tetragonal AuHf (space group P4/nmm); PET-OMAD-S (machine-learned potential); cell volume 75.30 Å³; number of formula units Z 2
tetragonal Zr3HfSi4O4 (space group I4mm); MACE-MPA-0 (machine-learned potential); unit cell volume 319.2 Å³; number of atoms in the cell 24
Hf2CdC (space group Cmcm); PET-OMAD-S (machine-learned potential); unit cell volume (16 atoms) 266.4 Å³; volume per atom 16.65 Å³
zinc-blende mercury selenide (space group F-43m); DFT-LDA; unit cell volume (Z = 4) 225.2 Å³; volume per atom 28.15 Å³
Ag2Cu (space group P4/nmm); EAM (force field); conventional cell volume (Z = 2) 93.61 Å³; volume per atom 15.60 Å³
trigonal Sr2CaSb2 (space group P-3m1); DFT (PBEsol); volume of the unit cell 177.0 Å³; number of atoms in the cell 5; volume per atom 35.41 Å³
orthorhombic Sn2InCdSr4 (space group Pmm2); PET-OMAD-S (machine-learned potential); volume of the unit cell (8 atoms) 271.0 Å³; volume per atom 33.88 Å³
orthorhombic copper dialuminide (CuAl2) (space group Cmcm); DFT-LDA; cell volume V 165.5 Å³; number of formula units Z 4; volume per atom 13.80 Å³